Simulation summary

At the r²SCAN+U level, CeGaO3 (Pnma) shows an elastic stiffness constant C11 of 273 GPa, an elastic stiffness constant C12 of 121 GPa, an elastic stiffness constant C13 of 115 GPa, an elastic stiffness constant C22 of 284 GPa, an elastic stiffness constant C23 of 149 GPa and an elastic stiffness constant C33 of 319 GPa.
According to r²SCAN+U, Mg2CoTa2O8 (C2/c) has an elastic stiffness constant C11 of 241 GPa, an elastic stiffness constant C12 of 108 GPa, an elastic stiffness constant C13 of 101 GPa, an elastic stiffness constant C22 of 257 GPa, an elastic stiffness constant C23 of 114 GPa and an elastic stiffness constant C33 of 288 GPa.
According to r2SCAN meta-GGA, AlTi7N8 (Fm-3m) has an elastic stiffness constant C11 of 596 GPa, an elastic stiffness constant C12 of 142 GPa and an elastic stiffness constant C44 of 174 GPa.
According to r2SCAN meta-GGA, LaNbPt2Sn2 (Pmn2_1) has an elastic stiffness constant C11 of 196 GPa, an elastic stiffness constant C12 of 82.5 GPa, an elastic stiffness constant C13 of 82.1 GPa, an elastic stiffness constant C22 of 157 GPa, an elastic stiffness constant C23 of 74.2 GPa and an elastic stiffness constant C33 of 190 GPa.
At the r2SCAN meta-GGA level, NdP3O9·3H2O (P-6) shows an elastic stiffness constant C11 of 68.3 GPa, an elastic stiffness constant C12 of 8.0 GPa, an elastic stiffness constant C13 of 41.4 GPa, an elastic stiffness constant C33 of 151 GPa and an elastic stiffness constant C44 of 12.7 GPa.
According to r2SCAN meta-GGA, Ti5WZn2 (I4/mmm) has an elastic stiffness constant C11 of 211 GPa, an elastic stiffness constant C12 of 76.0 GPa, an elastic stiffness constant C13 of 107 GPa, an elastic stiffness constant C33 of 164 GPa, an elastic stiffness constant C44 of 53.6 GPa and an elastic stiffness constant C66 of 22.0 GPa.
According to r2SCAN meta-GGA, Sc12NbC7 (R-3) has an elastic stiffness constant C15 of -3.9 GPa.
According to r²SCAN+rVV10, Sr2Pd2Sb (C2/c) has an elastic stiffness constant C11 of 99.3 GPa, an elastic stiffness constant C12 of 45.7 GPa, an elastic stiffness constant C13 of 47.5 GPa, an elastic stiffness constant C22 of 94.3 GPa, an elastic stiffness constant C23 of 50.7 GPa and an elastic stiffness constant C33 of 95.9 GPa.
At the r2SCAN meta-GGA level, KYBeF6 (P2_1/m) shows an elastic stiffness constant C46 of -5.1 GPa.
At the r2SCAN meta-GGA level, Pd2Pt2Cu5 (P-1) shows an elastic stiffness constant C11 of 276 GPa, an elastic stiffness constant C12 of 161 GPa, an elastic stiffness constant C13 of 121 GPa, an elastic stiffness constant C22 of 283 GPa, an elastic stiffness constant C23 of 137 GPa and an elastic stiffness constant C33 of 308 GPa.
According to r2SCAN meta-GGA, Sr2Ni4SbAs3 (P-4m2) has an elastic stiffness constant C11 of 143 GPa, an elastic stiffness constant C12 of 70.4 GPa, an elastic stiffness constant C13 of 71.8 GPa, an elastic stiffness constant C33 of 154 GPa, an elastic stiffness constant C44 of 48.5 GPa and an elastic stiffness constant C66 of 39.7 GPa.
According to r2SCAN meta-GGA, RuRh4 (I4/m) has an elastic stiffness constant C11 of 501 GPa, an elastic stiffness constant C12 of 175 GPa, an elastic stiffness constant C13 of 206 GPa, an elastic stiffness constant C33 of 474 GPa, an elastic stiffness constant C44 of 216 GPa and an elastic stiffness constant C66 of 181 GPa.
At the r²SCAN+rVV10 and r²SCAN level, AgAlGeSe4 (I-4) shows an elastic stiffness constant C16 of -1.0 GPa.
According to r2SCAN meta-GGA, Mg6ZnIn2 (P-62m) has an elastic stiffness constant C11 of 79.2 GPa, an elastic stiffness constant C12 of 35.4 GPa, an elastic stiffness constant C13 of 37.8 GPa, an elastic stiffness constant C33 of 53.4 GPa and an elastic stiffness constant C44 of 17.5 GPa.
At the r2SCAN meta-GGA level, BiRuO4 (P2_1/c) (remark: elastically unstable) shows an elastic stiffness constant C44 of 85.1 GPa, an elastic stiffness constant C55 of 31.4 GPa, an elastic stiffness constant C66 of -21.4 GPa, an elastic stiffness constant C15 of -8.0 GPa, an elastic stiffness constant C25 of 2.0 GPa and an elastic stiffness constant C35 of -6.2 GPa.
At the r2SCAN meta-GGA level, Fe3S (I-4) shows an elastic stiffness constant C16 of 8.1 GPa.
According to r2SCAN meta-GGA, Sc4Rh5Ga (P4/mmm) has an elastic stiffness constant C11 of 252 GPa, an elastic stiffness constant C12 of 121 GPa, an elastic stiffness constant C13 of 105 GPa, an elastic stiffness constant C33 of 276 GPa, an elastic stiffness constant C44 of 62.0 GPa and an elastic stiffness constant C66 of 70.3 GPa.
According to r2SCAN meta-GGA, U2RhIn8 (P4/mmm) has an elastic stiffness constant C11 of 137 GPa, an elastic stiffness constant C12 of 45.1 GPa, an elastic stiffness constant C13 of 47.6 GPa, an elastic stiffness constant C33 of 134 GPa, an elastic stiffness constant C44 of 46.7 GPa and an elastic stiffness constant C66 of 45.3 GPa.
According to r2SCAN meta-GGA, ZrNi5B2 (Immm) has an elastic stiffness constant C11 of 331 GPa, an elastic stiffness constant C12 of 173 GPa, an elastic stiffness constant C13 of 197 GPa, an elastic stiffness constant C22 of 430 GPa, an elastic stiffness constant C23 of 135 GPa and an elastic stiffness constant C33 of 372 GPa.
According to r2SCAN meta-GGA, LiEuTiO4 (Pbcm) has an elastic stiffness constant C44 of 83.6 GPa, an elastic stiffness constant C55 of 67.9 GPa and an elastic stiffness constant C66 of 84.5 GPa.
At the r²SCAN+rVV10 level, Ge2AsS2 (C2/m) (remark: elastically unstable) shows an elastic stiffness constant C46 of 6.0 GPa.
According to r2SCAN meta-GGA, zinc iodate (P2_1) has an elastic stiffness constant C46 of 0.8 GPa.
According to r2SCAN meta-GGA, Ti2CrIn (P4/mmm) has an elastic stiffness constant C11 of 218 GPa, an elastic stiffness constant C12 of 63.8 GPa, an elastic stiffness constant C13 of 92.3 GPa, an elastic stiffness constant C33 of 168 GPa, an elastic stiffness constant C44 of 71.7 GPa and an elastic stiffness constant C66 of 81.0 GPa.
According to r2SCAN meta-GGA, CrZn15 (P-6m2) has an elastic stiffness constant C11 of 141 GPa, an elastic stiffness constant C12 of 65.1 GPa, an elastic stiffness constant C13 of 73.4 GPa, an elastic stiffness constant C33 of 143 GPa and an elastic stiffness constant C44 of 40.0 GPa.
According to r2SCAN meta-GGA, Sc2Al3Ge2 (C2/m) has an elastic stiffness constant C11 of 196 GPa, an elastic stiffness constant C12 of 54.2 GPa, an elastic stiffness constant C13 of 37.2 GPa, an elastic stiffness constant C22 of 174 GPa, an elastic stiffness constant C23 of 66.0 GPa and an elastic stiffness constant C33 of 164 GPa.
At the r2SCAN meta-GGA level, Zr6MoRh (I4/mmm) shows an elastic stiffness constant C11 of 175 GPa, an elastic stiffness constant C12 of 105 GPa, an elastic stiffness constant C13 of 81.0 GPa, an elastic stiffness constant C33 of 157 GPa, an elastic stiffness constant C44 of 37.6 GPa and an elastic stiffness constant C66 of 75.3 GPa.
At the r2SCAN meta-GGA level, LaMnN3 (P-1) shows an elastic stiffness constant C24 of -8.7 GPa, an elastic stiffness constant C25 of 1.7 GPa, an elastic stiffness constant C26 of -29.6 GPa, an elastic stiffness constant C34 of -6.9 GPa, an elastic stiffness constant C35 of -17.8 GPa and an elastic stiffness constant C36 of -4.2 GPa.
According to r2SCAN meta-GGA, TaNb6Mo2 (C2/m) has an elastic stiffness constant C46 of -2.1 GPa.
According to r2SCAN meta-GGA, YSiS3 (P21/c) has an elastic stiffness constant C11 of 90.5 GPa, an elastic stiffness constant C12 of 40.5 GPa, an elastic stiffness constant C13 of 34.4 GPa, an elastic stiffness constant C22 of 105 GPa, an elastic stiffness constant C23 of 50.6 GPa and an elastic stiffness constant C33 of 60.8 GPa.
At the r2SCAN meta-GGA level, Cu2CdGeTeS3 (Cm) shows an elastic stiffness constant C11 of 118 GPa, an elastic stiffness constant C12 of 36.3 GPa, an elastic stiffness constant C13 of 55.2 GPa, an elastic stiffness constant C22 of 111 GPa, an elastic stiffness constant C23 of 59.2 GPa and an elastic stiffness constant C33 of 86.8 GPa.
According to r²SCAN+rVV10, CrV2Se6 (C2/m) has an elastic stiffness constant C44 of 26.0 GPa, an elastic stiffness constant C55 of 28.0 GPa, an elastic stiffness constant C66 of 19.4 GPa, an elastic stiffness constant C15 of 10.9 GPa, an elastic stiffness constant C25 of 4.8 GPa and an elastic stiffness constant C35 of 22.3 GPa.
According to r2SCAN meta-GGA, Sc5MgCu4 (P4/mmm) has an elastic stiffness constant C11 of 128 GPa, an elastic stiffness constant C12 of 56.1 GPa, an elastic stiffness constant C13 of 58.7 GPa, an elastic stiffness constant C33 of 103 GPa, an elastic stiffness constant C44 of 55.5 GPa and an elastic stiffness constant C66 of 45.7 GPa.